Simulation summary

With DFT (PBEsol), we obtain for tetragonal LaPdSi3 [I4mm] an ω_log of 19.5 meV, a clean-limit London penetration depth of 51 nm, a clean-limit coherence length of 2348 nm and an electron–phonon coupling constant times mean square phonon energy of 252 meV². With DFT (r2SCAN), we obtain for tetragonal Hf2Pt2InSb [I-42d] a m_h* (ab plane) of 0.70 m_0 and a m*_h,∥c of 0.76 m_0.